SrRu₂SiP (I4mm), (100) surface, 4.1 Å thick film; HSEsol; computed VBM–CBM gap 0.0 eV
Sr₂MnHfO₆ (C2/m); r2SCAN+U; magnitude of e²qQ/h at the Mn site 0.791 MHz; Mn NQR frequency ν_NQR (highest line) 0.223 MHz; zz component of the Hf electric-field-gradient tensor in its principal axis system 1.14 ×10²¹ V/m²; Hf quadrupolar asymmetry parameter η_Q 0.45; magnitude of e²qQ/h at the Hf site 92.6 MHz; Hf NQR frequency ν_NQR (highest line) 19.4 MHz
Al₃B₃P₄As₂ (P3m1); PET-OMAD-S (machine-learned potential); bulk modulus K 99 GPa
Co₃Ru (P6̄m2), (101̄0) surface, terminated by 2 Co over CoRu and, on the other side, terminated by CoRu over 2 Co; r²SCAN; average surface energy 2.26 J m-2; mean tensile surface stress τ (in-plane average) 0.9 N/m
Zn₂TeS (Cm), sulfur vacancy (V_S), 2a site at (0.92, 0, 0.28); DD-RSH-CAM (remark: further charges may be stable); (0/2+) transition level above the valence band 1.05 eV; (0/2+) transition level below the conduction band 1.49 eV; (2−/0) transition level above the valence band 1.95 eV; (2−/0) transition level below the conduction band 0.58 eV
SnW2O8 (P2/c); r²SCAN; bulk modulus K 118 GPa
Y2SiP (Cmcm); r²SCAN; colour parameter L* 67; a* value -1; b* (CIELAB color) -3; C* 4
hexagonal Bi₂Ge₂Te₅ (P3̄m1); r2SCAN+D4; magnetic moment 0.0 μ_B/atom
SrLaBi (P4/nmm); r2SCAN+rVV10; interband contribution to ε_2 at 0.5 eV 11; interband contribution to ε_2 at 0.75 eV 14; interband contribution to ε_2 at 1 eV 13; interband contribution to ε_2 at 1.25 eV 13; interband contribution to ε_2 at 1.5 eV 12; interband contribution to ε_2 at 2 eV 9.3
SmGaTe₂ (P2₁/m); r2SCAN+rVV10 (remark: 4f moments left out); magnetic moment 0.0 μ_B/atom
BaPbAl₄O₈ (Pm); PBEsol; conduction-band effective mass 0.53 m_e
SrCaPt2Ga4 (Amm2); r²SCAN; bulk modulus K 64 GPa
In₆Ga₂TeSe₇, atomically thin sheet; r²SCAN (remark: doubtful); electron affinity χ 4.1 eV
TmCuSb2 (P4/nmm); r²SCAN; average Tm Bader charge 1.62 e; average Cu Bader charge -0.11 e; average Sb Bader charge -0.76 e
Ta₂CuZn₃ (P6₃/mmc); r²SCAN; magnetic moment 0.1 μ_B/atom
Si0.375Ge0.53125Sn0.09375/Si on Si0.75Ge0.25(001); HSE06 with spin–orbit coupling; conduction-band offset (Si minus Si₀.₃₇₅Ge₀.₅₃₁₂₅Sn₀.₀₉₃₇₅) -0.318 eV; valence-band offset (Si₀.₃₇₅Ge₀.₅₃₁₂₅Sn₀.₀₉₃₇₅ minus Si) 0.785 eV; computed band gap of Si₀.₃₇₅Ge₀.₅₃₁₂₅Sn₀.₀₉₃₇₅ 0.495 eV; computed band gap of Si 0.961 eV
FeRh₃Zn₂ (P4/mmm); r²SCAN; real part of the dielectric function at 633 nm -0.34; absorptive part ε_2 of the complex permittivity for 633 nm light 23
BaYPt2 (P4/mmm); PBEsol (remark: without LO-TO splitting); maximum zone-center phonon frequency (no LO-TO splitting) 178 cm⁻¹
CaPd₅Au₂ (I4/mmm); r²SCAN; product of resistivity and electron mean free path along the least favourable axis 16.2 ×10⁻¹⁶ Ω m²
TiN(001) deposited on Y₂Si₂O₇(110); r2SCAN+rVV10 with HSE06 band edges; n-SBH 1.82 eV
NiPt₆Sb (Fmmm); r²SCAN; computed VBM–CBM gap 0.0 eV
bixbyite Sc₂O₃, interstitial scandium (Scᵢ); HSE06; PL FWHM (300 K, hole capture, initial charge +2) 0.64 eV
chalcopyrite CuBSe2 (I-42d), electrons; HSE06 with spin–orbit coupling; thermopower S with 1e+18 carriers/cm³ at 300 K -381 uV/K; thermopower S with 1e+19 carriers/cm³ at 300 K -193 uV/K; thermopower S with 1e+20 carriers/cm³ at 300 K -72 uV/K; thermopower S with 1e+21 carriers/cm³ at 300 K -35 uV/K
Ti₂Rh₂Sn (P4/mbm); r²SCAN; unscreened free-electron (Drude) plasma energy 2.66 eV; lowest bare plasma energy over all polarisations 2.39 eV; energy of the lowest plasmon mode 13.47 eV; solar energy absorption of an opaque layer 40 %; visible transmittance T_vis at a film thickness of 10 nm 15 %; spectral width of the indefinite-permittivity range 0.00 eV
normal spinel MnGa₂O₄; r2SCAN+U; mean atomic volume 11 Å3/atom
FeB-type HfSi (Pnma); r²SCAN; root-mean-square displacement of Hf along one axis at 0 K 0.028 Å; root-mean-square displacement of Si along one axis at 0 K 0.044 Å
melt-quenched amorphous Y₂O₃-HfO₂-ZrO₂ (molar ratio 24.2:38.5:37.3); r2SCAN+rVV10 (remark: a learned potential made the glass; this method failed its lab check; its conductivities tend to be low); thermal conductivity at 300 K from Allen-Feldman theory 0.926 W m-1 K-1; D_th at 300 K 0.372 mm²/s
FrGdHgS₃ (Cmcm); r2SCAN+rVV10; unsigned on-site spin magnetic moment (Gd, w/ SOC) 6.93 μB
CsKMg₂As₂ (P4mm); PBEsol; computed direct gap E_g,dir 1.166 eV
Li₃Sc₃Ag₃Al₂Ga (Imm2), biaxial ε_∥ = -1%, (001) plane; r²SCAN; strain energy 1.179 meV atom⁻¹; mean in-plane stress (negative in compression) -1.137 GPa
Ag3TeI (R3); HSE06; computed direct gap E_g^dir 1.64 eV; computed band gap in the presence of spin-orbit coupling 1.36 eV; computed direct band gap with SOC 1.39 eV
Hf₂PdAu₃ (P4mm); PBEsol; second-order elastic constant C33 340.3 GPa; second-order elastic constant C44 77.46 GPa; direction-averaged ω_p 3.448 eV; in-plane Drude plasma frequency 4.108 eV; ω_p ∥ c 1.385 eV; directionally averaged resistivity–mean free path product 23.44 10⁻¹⁶ Ω m²